Computed values

Crystal  Space group  System  experimental value  Functional  Remark  Result
GaAlN2  No. 166  -  -  r²SCAN  -  density 5.88 g/cm³; energy above competing phases 348 meV/atom; cohesive energy 4.80 eV/atom
Mg2NiH4  No. 121  -  -  DD-r2SCANH  -  excess of the least direct gap over the band gap by DD-r2SCANH 1.99 eV
PdUO4  No. 139  -  -  r2SCAN+rVV10  -  calculated band gap 0.1 eV
Na3Sb5O13  R3m  -  -  r²SCAN  -  volume 13 Å³/atom
rock-salt SrO  -  under biaxial strain of +2.25% in the (001) plane, other dimensions fixed  -  PET-OMAD-S (machine-learned potential)  -  energy relative to the unstrained cell 10.89 meV/atom; mean in-plane stress, positive in tension 4.333 GPa
Mg6PdPt  No. 187  -  -  r²SCAN  -  formation energy -0.5 eV/atom
Pd3Pb  No. 221  -  -  r2SCAN, for the best-conducting or the mean polarisation  above a zero of ε1 at 0.19 eV that is too damped to count  energy of the lowest plasmon for the best-conducting or the mean polarisation 20.70 eV
AlSb  -  -  smallest direct gap = 2.3 eV (300 K)  HSE06@PBE  -  calculated smallest direct gap 2.199 eV